DFT results

Q: What does r2SCAN give for TiAg2Au (space group I4/mmm) (remark: doubtful: it relaxed to a cell whose proportions differ from the given one's by over 8%; another spin order may be lower)?
A: The total magnetic moment is 1.35 μB per formula unit.

Task: estimate the r²SCAN+rVV10 result for Hf2N2S (space group P-3m1).
Answer: total magnetic moment 0.00 μB per formula unit

Q: What does r2SCAN give for CaNb8O14 (space group Pbam)?
A: The total magnetic moment is 0.00 μB per formula unit.

Task: estimate the HSE06 result for BaSr2Co3O6 (space group C2) (remark: another spin order may be lower).
Answer: total magnetic moment 9.0 μB per formula unit